Computed values

Q: What does r²SCAN+U give for Cu4Si3O10 [I41/amd, #141]?
A: The largest atomic moment is 0.71 μB, the magnetisation is 0.00 T and the lead of parallel spins over the best other order is -6 meV per magnetic atom.

Task: estimate the r²SCAN+U result for calcium manganese fluoride (CaMn2F6) [C2/c, #15].
Answer: formation energy -3.38 eV per atom